First-principles data

| crystal | space group | theory | result |
|---|---|---|---|
| hexagonal Be2CrF7 | P63/mmc, #194 | r2SCAN+U | unit cell volume 296.8 Å³; number of formula units Z 2; volume per atom 14.84 Å³ |
| Cu3Sb | P63/mmc | r2SCAN | conventional cell volume (Z = 2) 116.6 Å³ |